Calculated properties

Mg1 O3 Sn2 (Pnma) by r2SCAN meta-GGA => shear modulus 34.0 GPa, Young's modulus 83.9 GPa, Poisson ratio 0.23, density 5.47 g/cm³, hydrostatic bulk modulus 47.1 GPa, universal anisotropy index 2.0
Ba3 Cd1 Ga1 (Cmcm) by r2SCAN+rVV10 => density 4.89 g/cm³, energy above competing phases 28 meV/atom, cohesive energy 2.53 eV/atom, states at Fermi level 0.63 per eV per atom
Ga1 Ir1 Zn2 (P63/mmc) by r2SCAN meta-GGA => field gradient Vzz (Zn) -4.18 ×10²¹ V/m², field gradient's asymmetry (Zn) 0.00, quadrupole coupling size (Zn) 12.3 MHz, highest NQR line (Zn) 3.70 MHz, field gradient Vzz (Ga) 17.5 ×10²¹ V/m², field gradient's asymmetry (Ga) 0.00
Ge3 Si6 Sn1 (Imm2) by GFN1-xTB (tight binding) => lowest optical phonon at the zone centre (negative if imaginary) 40.27 cm⁻¹
Cl3 N1 P2 Sr6 (C2/m) by r2SCAN+rVV10 => electron density of states mass 1.3 m_e, effective density of conduction states at 300 K 3.6e+19 per cm³, distance to the next conduction band 0.40 eV, hole mass 3.8 m_e, hole density of states mass 6.9 m_e, effective density of valence states at 300 K 4.5e+20 per cm³
Hf/ZnO(10-10) stack by r2SCAN meta-GGA => interface energy -6.29 J/m²
Ir3 Rh3 V2 (Amm2) by r2SCAN meta-GGA => nearest neighbours (V–Ir) 2.65 Å, nearest neighbours (V–Rh) 2.65 Å
Br3 Cd1 P1 Zn2 (Pm) by GW (G0W0 from r2SCAN) => calculated smallest direct gap 3.077 eV